DFT results

When the (0001) surface plane of BaNi2Ge (space group No. 194) (spin-unpolarized) is calculated with r²SCAN, the work function φ is 1.95 eV.

When the (100) surface of Ta2Ru5As (space group Pbam) (8.1 Å film) is calculated with r²SCAN+D3(BJ)-ATM, the work function φ is 4.25 eV.

When the (10-10) surface plane of MgY4Zn2Al (space group No. 166) (5.9-Å-thick slab) is calculated with HSEsol, the work function φ is 3.33 eV.

When the (310) surface plane of FeCo4Ga (space group No. 12) is calculated with r²SCAN, the work function φ is 4.77 eV.